DFT results

monoclinic Sr<sub>3</sub>CeNp<sub>2</sub>N<sub>6</sub> (C2/m) by r2SCAN => separation of the two highest valence bands in the VBM spin channel 0.03 eV
cubic Sr<sub>2</sub>CrSbO<sub>6</sub> (Fm-3m) by r2SCAN+U => separation of the two highest valence bands in the VBM spin channel 0.27 eV
monoclinic LiBaCoF<sub>6</sub> (P2<sub>1</sub>/c) by r2SCAN+U => separation of the two highest valence bands in the VBM spin channel 0.00 eV
monoclinic Zn<sub>2</sub>MnSe<sub>3</sub> (Cc) by r2SCAN => separation of the two highest valence bands in the VBM spin channel 0.01 eV
monoclinic Tl<sub>2</sub>MoCl<sub>2</sub>F<sub>4</sub> (C2/m) by r2SCAN+U => separation of the two highest valence bands in the VBM spin channel 0.11 eV
monoclinic Mn<sub>3</sub>O<sub>4</sub>F<sub>2</sub> (Cm) by r2SCAN+U => separation of the two highest valence bands in the VBM spin channel 0.08 eV
orthorhombic TlMnCl<sub>3</sub> (Pnma) by r2SCAN+U => separation of the two highest valence bands in the VBM spin channel 0.00 eV
triclinic C<sub>26</sub>H<sub>24</sub>Cl<sub>2</sub>N<sub>8</sub>NiO<sub>10</sub>S<sub>2</sub> (P-1) by r2SCAN+rVV10 => separation of the two highest valence bands in the VBM spin channel 0.32 eV, absolute energy difference between the majority- and minority-spin VBMs 0.41 eV
triclinic Ni<sub>5</sub>(PO<sub>4</sub>)<sub>4</sub> (P-1) by r2SCAN+U => separation of the two highest valence bands in the VBM spin channel 0.01 eV
orthorhombic Li<sub>2</sub>NiMn<sub>2</sub>O<sub>6</sub> (Cmce) by r2SCAN+U => separation of the two highest valence bands in the VBM spin channel 0.35 eV
rhombohedral NiTi<sub>3</sub>Sb<sub>2</sub>(PO<sub>4</sub>)<sub>6</sub> (R3) by r2SCAN+U => separation of the two highest valence bands in the VBM spin channel 0.13 eV, absolute energy difference between the majority- and minority-spin VBMs 2.47 eV
trigonal NaLaEuH<sub>6</sub> (P3) by r2SCAN => separation of the two highest valence bands in the VBM spin channel 0.00 eV, absolute energy difference between the majority- and minority-spin VBMs 2.88 eV
orthorhombic Li<sub>2</sub>NpO<sub>3</sub> (Cmmm) by r2SCAN => separation of the two highest valence bands in the VBM spin channel 0.00 eV
huntite-type GdFe<sub>3</sub>(BO<sub>3</sub>)<sub>4</sub> by r2SCAN+U => separation of the two highest valence bands in the VBM spin channel 0.17 eV
monoclinic RbSr<sub>2</sub>PuBr<sub>8</sub> (P2/m) by r2SCAN+rVV10 => separation of the two highest valence bands in the VBM spin channel 0.04 eV, absolute energy difference between the majority- and minority-spin VBMs 1.06 eV
rhombohedral PdCrF<sub>6</sub> (R-3) by r2SCAN+U => separation of the two highest valence bands in the VBM spin channel 0.14 eV
strontium indium uranium selenide (SrIn₂USe₄) (P2/m, monoclinic) by r2SCAN+rVV10 => separation of the two highest valence bands in the VBM spin channel 0.00 eV
triclinic FeGe(BO<sub>3</sub>)<sub>2</sub> (P-1) by r2SCAN+U => separation of the two highest valence bands in the VBM spin channel 1.20 eV